* monoclinic Br6K2Sn: DFT-r2SCAN unit cell volume (18 atoms) 607.0 Å³
* Au2LiSn (Fm-3m): DFT-r2SCAN unit-cell volume 289.5 Å³, number of atoms in the cell 16, volume per atom 18.10 Å³